Q: What does r²SCAN give for TlAlSiO4 [Pnma]?
A: The cell volume (28 atoms) is 421.7 Å³ and the volume per atom is 15.06 Å³.